DFT results

rhombohedral AlNdO3
functional: r²SCAN+rVV10
cell volume (hexagonal axes): 315.9 Å³
number of formula units Z: 6

V3Cl8 (C2/m)
functional: r²SCAN+U+rVV10
unit cell volume: 496.1 Å³
number of atoms in the cell: 22
volume per atom: 22.55 Å³